Bi₂CdHf₆ [P-62m]; r2SCAN; unit cell volume 203.8 Å³; number of atoms in the cell 9
Sn₂ZnLi₂ [I4₁/amd]; r2SCAN; unit cell volume (20 atoms) 406.0 Å³
GaAl2P2As [Cm]; PET-OMat-S (machine-learned potential); unit cell volume 260.8 Å³; number of atoms in the cell 12; volume per atom 21.73 Å³
Pd₄Sr₂As₃Sb [P-4m2]; PBEsol; unit cell volume 202.7 Å³; number of formula units Z 1; volume per atom 20.27 Å³
BeHgCd₂S₄ [R3m]; PET-OMat-S (machine-learned potential); unit cell volume (hexagonal axes, Z = 3) 559.0 Å³; volume per atom 23.29 Å³
Si₄SnGe₃ [Pm-3m]; r2SCAN; unit cell volume 151.0 Å³; number of formula units Z 1
Hf₇ReP₁₆O₅₆ [P1]; r2SCAN; unit cell volume (80 atoms) 1158 Å³; volume per atom 14.47 Å³
bcc Ta; PBEsol; unit cell volume (2 atoms) 35.39 Å³
Au2Ag3In2 [C2/m]; PBEsol; unit cell volume (Z = 2) 254.3 Å³
Sr2Cu(BO3)2 [C2/m]; r2SCAN+U; unit cell volume 260.0 Å³; number of formula units Z 2
AlAuLa [P-6m2]; r2SCAN; unit cell volume (Z = 2) 144.8 Å³; volume per atom 24.13 Å³
Ba₂CsPI₂ [P-6m2]; LDA; unit cell volume (6 atoms) 244.3 Å³; volume per atom 40.72 Å³